First-principles data

- GeO2 glass, cadmium incorporated on the germanium site (Cd_Ge): HSE06 (remark: this method missed its lab check; a learned potential made the glass) SD of vertical charge transition level from E_VBM across defect sites (q: -1 → -2) 0.45 eV, SD of vertical charge transition level from E_VBM across defect sites (q: -2 → -1) 0.45 eV
- Sc2O3 glass, gallium incorporated on the scandium site (Ga_Sc): HSE06 (remark: this method missed its lab check; a learned potential made the glass; only 3 of 6 sites gave a value) SD of vertical charge transition level from E_VBM across defect sites (q: -1 → -2) 0.22 eV
- Al2HfO5 glass, native aluminum interstitial (Al_i): HSE06 (remark: this method missed its lab check; a learned potential made the glass; only 2 of 6 sites gave a value) SD of vertical charge transition level from E_VBM across defect sites (q: +2 → +1) 0.31 eV
- amorphous Si3N4, B on Si's site: HSE06 (remark: this method missed its lab check in oxides; a learned potential made the glass; only 3 of 6 sites gave a value) SD of vertical charge transition level from E_VBM across defect sites (q: 0 → -1) 0.25 eV
- SrTiO3 glass, native oxygen interstitial (O_i): HSE06 (remark: this method missed its lab check; a learned potential made the glass) SD of vertical charge transition level from E_VBM across defect sites (q: +1 → 0) 0.36 eV, SD of vertical charge transition level from E_VBM across defect sites (q: -1 → -2) 0.49 eV, SD of vertical charge transition level from E_VBM across defect sites (q: -2 → -1) 0.20 eV
- ZrO2 glass, carbon in an interstitial position (C_i): HSE06 (remark: this method missed its lab check; a learned potential made the glass; often inside a band) SD of vertical charge transition level from E_VBM across defect sites (q: +2 → +3) 0.28 eV
- La2Si2O7 glass, sulfur incorporated on the oxygen site (S_O): HSE06 (remark: this method missed its lab check; a learned potential made the glass; often inside a band) SD of vertical charge transition level from E_VBM across defect sites (q: +1 → +2) 0.11 eV, SD of vertical charge transition level from E_VBM across defect sites (q: 0 → +1) 0.18 eV
- SiO2 glass, tantalum incorporated on the silicon site (Ta_Si): HSE06 (remark: this method missed its lab check; a learned potential made the glass; HSE06 spreads holes too much in silica; often inside a band) SD of vertical charge transition level from E_VBM across defect sites (q: 0 → -1) 0.21 eV